Calculated properties

Formula & Space group & Theory & Result \\
\hline
As$_2$Cu$_2$KLi$_2$ & #166 & r2SCAN & number of electrons in occupied 4p states per As atom 4.5; barycentre of the filled part of the As 4p band referenced to the Fermi energy -2.33 eV \\
C$_8$H$_{12}$Cu$_2$O$_8$P$_2$ & #14 & r2SCAN+rVV10 & number of electrons in occupied 3d states per Cu atom 9.2; DOS-weighted average of E − E$_{VBM}$ over occupied Cu 3d states -2.19 eV; number of electrons in occupied 1s states per H atom 0.6; DOS-weighted average of E − E$_{VBM}$ over occupied H 1s states -5.96 eV; number of electrons in occupied 2p states per C atom 3.0; DOS-weighted average of E − E$_{VBM}$ over occupied C 2p states -4.53 eV \\